Compound; Space group; Functional; Result
IrRuCa2Si2; P-4m2, #115; r2SCAN meta-GGA; "DOS(E_F) (with SOC) 0.44 per eV per atom; cohesive energy including spin-orbit coupling 5.14 eV/atom"
Cu3Au2Zn6; Imm2; r2SCAN meta-GGA; DOS(E_F) (with SOC) 0.23 per eV per atom
Sc4Pt5Al; P4/mmm; r2SCAN meta-GGA; "DOS(E_F) (with SOC) 0.39 per eV per atom; cohesive energy including spin-orbit coupling 5.75 eV/atom"
Ba2MnPt4Ga3; P-4m2; r2SCAN meta-GGA; DOS(E_F) (with SOC) 0.48 per eV per atom